First-principles data

According to r2SCAN + spin-orbit coupling, electron transport in Li$_{4}$SrP$_{2}$ (space group R-3m) has a highest power factor over relaxation time (300 K) of 13 ×10¹⁰ W/(m K² s), a highest power factor over relaxation time (600 K) of 36 ×10¹⁰ W/(m K² s) and a highest power factor over relaxation time (900 K) of 62 ×10¹⁰ W/(m K² s). According to HSE06 + spin-orbit coupling, electron transport in SrHfO$_{3}$ (space group Cmcm) has a highest power factor over relaxation time (with a coefficient of at least 100 microvolt per K, 300 K) of 4.4 ×10¹⁰ W/(m K² s) and a highest power factor over relaxation time (with a coefficient of at least 100 microvolt per K, 600 K) of 19 ×10¹⁰ W/(m K² s). At the r2SCAN + spin-orbit coupling level, electron transport in BeSnAsP (space group Cc) (remark: The undoped crystal's own electrons and holes change the coefficient by 10 μV/K or more up to 10¹⁸ per cm³ at 900 K, and the second set's often at heavier doping and lower temperature too. Those values hang on the gap, and on giving electrons and holes the same relaxation time. r2SCAN usually makes a gap too narrow. HSE06 gives these bands a gap of 1.34 eV) shows a highest power factor over relaxation time (with a coefficient of at least 100 microvolt per K, 300 K) of 7.1 ×10¹⁰ W/(m K² s) and a highest power factor over relaxation time (with a coefficient of at least 100 microvolt per K, 600 K) of 25 ×10¹⁰ W/(m K² s). According to HSE06 + spin-orbit coupling, holes in zavaritskite (BiOF) (space group P4/nmm) has a highest power factor over relaxation time (300 K) of 14 ×10¹⁰ W/(m K² s), a highest power factor over relaxation time (600 K) of 34 ×10¹⁰ W/(m K² s) and a highest power factor over relaxation time (900 K) of 49 ×10¹⁰ W/(m K² s). At the r2SCAN + spin-orbit coupling level, electron transport in BaMgZn$_{2}$F$_{8}$ (space group P-1) shows a highest power factor over relaxation time (300 K) of 3.1 ×10¹⁰ W/(m K² s), a highest power factor over relaxation time (600 K) of 8.6 ×10¹⁰ W/(m K² s) and a highest power factor over relaxation time (900 K) of 16 ×10¹⁰ W/(m K² s). According to HSE06 + spin-orbit coupling, mobile holes (h⁺) in LaMg$_{2}$NbN$_{4}$ (space group Pmn2$_{1}$) has a highest power factor over relaxation time (300 K) of 12 ×10¹⁰ W/(m K² s), a highest power factor over relaxation time (600 K) of 29 ×10¹⁰ W/(m K² s) and a highest power factor over relaxation time (900 K) of 38 ×10¹⁰ W/(m K² s). At the r2SCAN + spin-orbit coupling level, electrons in monoclinic SiAs (space group C2/m) (remark: The undoped crystal's own electrons and holes change the coefficient by 10 μV/K or more up to 10¹⁸ per cm³ at 900 K, and the second set's often at heavier doping and lower temperature too. Those values hang on the gap, and on giving electrons and holes the same relaxation time. r2SCAN usually makes a gap too narrow. HSE06 gives these bands a gap of 1.52 eV) shows a highest power factor over relaxation time (with a coefficient of at least 100 microvolt per K, 300 K) of 19 ×10¹⁰ W/(m K² s). According to HSE06 + spin-orbit coupling, electrons in Al2GeTe4 (space group I-4) has a highest power factor over relaxation time (300 K) of 6.6 ×10¹⁰ W/(m K² s), a highest power factor over relaxation time (600 K) of 23 ×10¹⁰ W/(m K² s) and a highest power factor over relaxation time (900 K) of 43 ×10¹⁰ W/(m K² s).